Calculated properties

Crystal  Space group  Method  Remark  Result
antiperovskite Lu3InN  -  PBEsol  -  unit-cell volume 98.90 Å³; number of atoms in the cell 5
La2RuVO6  P4/mmm  PBE  -  unit cell volume (Z = 1) 122.8 Å³
TlAgF4  I-4m2  PBE  -  volume of the conventional unit cell 243.2 Å³; number of formula units Z 2; volume per atom 20.27 Å³
kyawthuite (bismuth antimonate)  -  r2SCAN+rVV10  -  unit cell volume 309.1 Å³; number of formula units Z 4
CaGeTeSe  P2/m  r2SCAN  -  unit cell volume 219.2 Å³; number of atoms in the cell 8
NaCl-type tin(II) telluride  -  LDA  -  unit-cell volume 245.6 Å³; number of atoms in the cell 8
18R-zinc sulphide  -  Stillinger-Weber (force field)  -  unit cell volume (hexagonal axes) 711.0 Å³; number of atoms in the cell 36; volume per atom 19.75 Å³
In2SiGeO7  P21  HSE06  -  volume of the unit cell 272.3 Å³; number of atoms in the cell 22
RbNaAsH  P3m1  r2SCAN+rVV10  -  unit cell volume (4 atoms) 103.6 Å³
MnNiSi4  P4/mmm  PBEsol  -  volume of the conventional unit cell 76.33 Å³; number of atoms in the cell 6
Fr4HfTe4  I-42m  PET-MAD-S 1.6+D3(BJ) (machine-learned potential)  -  cell volume (Z = 2) 921.2 Å³
Al2SeS  P21/m  PET-OMAD-S+D3(BJ) (machine-learned potential)  -  cell volume V 175.3 Å³; number of atoms in the cell 8
Bi2AsSeS  C2/m  SevenNet-l3i5 (machine-learned potential)  -  unit cell volume 578.0 Å³; number of formula units Z 4
La2BiH3  C2/m  r2SCAN  -  conventional cell volume (Z = 4) 464.6 Å³
WMoSiGe3  Cm  r2SCAN  -  unit cell volume 175.5 Å³; number of formula units Z 2; volume per atom 14.63 Å³
Ba4LaNd3N4  I4mm  PBEsol  -  unit cell volume (24 atoms) 685.5 Å³
KLiNb2O6  R3  MACE-MPA-0+D3(BJ) (machine-learned potential)  doubtful: it relaxed to a cell whose proportions differ from the given one's by over 8%  cell volume V (hexagonal axes, 30 atoms) 430.9 Å³; volume per atom 14.36 Å³
Ca4Ir7As6  Im-3m  r2SCAN  -  unit cell volume 580.4 Å³; number of atoms in the cell 34; volume per atom 17.07 Å³
GaAlTe3  Cmc21  SCAN+rVV10  -  unit cell volume 584.9 Å³; number of formula units Z 4
Ni4SiP7  R3  r2SCAN  -  conventional cell volume (hexagonal axes, 36 atoms) 487.8 Å³
Ga2InAsSb2  Imm2  N12  -  cell volume 341.5 Å³; number of formula units Z 2
ZnO2  Pa-3  PBEsol  -  volume of the conventional unit cell (12 atoms) 115.4 Å³
Mg2Cd3SSe4  Imm2  vdW-DF2  -  volume of the conventional unit cell (20 atoms) 590.6 Å³
RbMnFeS3  Pnna  r2SCAN  -  unit-cell volume 599.8 Å³; number of atoms in the cell 24